Computed values

Q: What does r²SCAN+rVV10 give for amorphous 11.7Al2O3–11.2SiO2–77.1TeO2 (mol%) (remark: a learned potential made the glass; this method failed its lab check; its conductivities tend to be low)?
A: The κAF at 300 K is 0.545 W m⁻¹ K⁻¹ and the thermal diffusivity κ/(ρc) at 300 K is 0.269 mm²/s.

Task: estimate the r²SCAN+rVV10 result for amorphous 58HfO2–29SiO2–13TiO2 (mol%) (remark: a learned potential made the glass; this method failed its lab check; its conductivities tend to be low).
Answer: κAF at 300 K 0.699 W m⁻¹ K⁻¹ and thermal diffusivity κ/(ρc) at 300 K 0.305 mm²/s

Task: estimate the r²SCAN+rVV10 result for amorphous Zn66In29Si5 oxide (remark: a learned potential made the glass; this method failed its lab check; its conductivities tend to be low).
Answer: κAF at 300 K 0.730 W m⁻¹ K⁻¹ and thermal diffusivity κ/(ρc) at 300 K 0.278 mm²/s

Q: What does r²SCAN+rVV10 give for amorphous Sb42Ge22Se36 (remark: a learned potential made the glass; this method failed its lab check; its conductivities tend to be low)?
A: The κAF at 300 K is 0.163 W m⁻¹ K⁻¹ and the thermal diffusivity κ/(ρc) at 300 K is 0.120 mm²/s.